DFT results

[optB86b-vdW] Bi2ZnB2O7 [Pba2]: unit cell volume = 586.6 Å³, number of formula units Z = 4
[HSE06] triclinic ordered Fe3Al1.5In0.5Si3 [P1, #1]: conventional cell volume = 194.7 Å³, number of atoms in the cell = 16
[r2SCAN] rhombohedral strontium lead platinum fluoride (SrPbPt2F12) [R-3m, #166]: unit-cell volume (hexagonal axes, Z = 3) = 645.5 Å³
[HSE06] monoclinic Ta2Nb2Pt intermetallic [Cm, #8]: unit cell volume = 171.7 Å³, number of atoms in the cell = 10
[revPBE+D3] alpha-Dy2S3: volume of the unit cell = 411.4 Å³, number of formula units Z = 4
[LDA] tetragonal strontium cadmium silicide (SrCd2Si2) [I4/mmm, #139]: conventional cell volume = 211.8 Å³, number of formula units Z = 2
[MACE-MPA-0 (machine-learned potential)] ZnAl2 [P-3m1]: unit cell volume = 48.57 Å³, number of formula units Z = 1
[r2SCAN+D3(BJ)] LiGeP [R3m]: cell volume (hexagonal axes) = 166.4 Å³, number of atoms in the cell = 9, volume per atom = 18.49 Å³
[r2SCAN] orthorhombic zinc phosphide (ZnP2) [Pna21, #33]: unit cell volume = 235.9 Å³, number of atoms in the cell = 12
[HSE06] cristobalite-like BPO4: volume of the conventional unit cell (Z = 2) = 128.5 Å³
[r2SCAN] cubic TiW2 intermetallic [Fd-3m, #227]: conventional cell volume (24 atoms) = 411.6 Å³, volume per atom = 17.15 Å³
[MACE-MPA-0+D3(BJ) (machine-learned potential)] rhombohedral ordered In0.6Ga0.2Al0.2P [R3m, #160]: unit-cell volume (hexagonal axes) = 707.6 Å³, number of atoms in the cell = 30, volume per atom = 23.59 Å³
[SevenNet-l3i5 (machine-learned potential)] BaO4IBr [Aea2]: conventional cell volume (Z = 4) = 648.7 Å³
[PBE] glaserite-type K3LuV2O8: unit-cell volume = 233.5 Å³, number of atoms in the cell = 14
[r2SCAN+rVV10] monoclinic In3AsSe3 [Cm, #8]: unit-cell volume (14 atoms) = 408.5 Å³
[PET-OMat-S (machine-learned potential)] tetragonal NbIr2 intermetallic [I41/amd, #141]: volume of the unit cell = 195.2 Å³, number of formula units Z = 4, volume per atom = 16.26 Å³
[LDA] cubic Sc3BSn [Pm-3m, #221]: cell volume V (Z = 1) = 94.22 Å³
[r2SCAN] orthorhombic barium lutetium silver selenide (BaLuAgSe3) [Cmcm, #63]: volume of the conventional unit cell (Z = 4) = 637.1 Å³
[PBEsol] CuGePTe [R3m]: unit cell volume (hexagonal axes) = 274.2 Å³, number of atoms in the cell = 12
[r2SCAN+rVV10] orthorhombic FeAl5 intermetallic [Pmma, #51]: volume of the conventional unit cell = 175.8 Å³, number of atoms in the cell = 12
[PBE] orthorhombic BaCa2PtAu3 intermetallic [Imm2, #44]: volume of the conventional unit cell = 369.7 Å³, number of atoms in the cell = 14, volume per atom = 26.41 Å³
[r2SCAN+rVV10] monoclinic barium bismuth oxide (BaBi2O4) [C2/m, #12]: unit cell volume = 527.2 Å³, number of atoms in the cell = 28
[PBE0] BaPb2F6 [P-62m]: unit cell volume (Z = 1) = 149.0 Å³
[r2SCAN+D3(BJ)-ATM] hexagonal tungsten molybdenum oxide (WMoO4) [P-6m2, #187]: cell volume V = 68.79 Å³, number of formula units Z = 1
[r2SCAN] CdSnZn2Te4 [C2/m]: conventional cell volume = 424.4 Å³, number of formula units Z = 2, volume per atom = 26.53 Å³
[MACE-MPA-0 (machine-learned potential)] hexagonal titanium carbide (TiC) [P-6m2, #187]: unit cell volume (2 atoms) = 21.39 Å³
[SevenNet-0 (machine-learned potential)] tetragonal HfGeSe4 [I41/a, #88]: volume of the conventional unit cell (24 atoms) = 556.2 Å³
[r2SCAN] cabriite (Pd2CuSn): unit cell volume = 246.4 Å³, number of atoms in the cell = 16
[r2SCAN] rhombohedral lithium technetium rhodium silicide (Li4TcRhSi2) [R3m, #160]: conventional cell volume (hexagonal axes) = 318.2 Å³, number of atoms in the cell = 24, volume per atom = 13.26 Å³
[HSE06] monoclinic cesium potassium silver antimonide (CsKAgSb) [P21/m, #11]: cell volume = 310.0 Å³, number of atoms in the cell = 8, volume per atom = 38.75 Å³
[vdW-DF2] B2 YCu: volume of the unit cell = 44.84 Å³, number of atoms in the cell = 2
[r2SCAN] orthorhombic EuPd2Al intermetallic [Cmcm, #63]: unit cell volume = 321.4 Å³, number of formula units Z = 4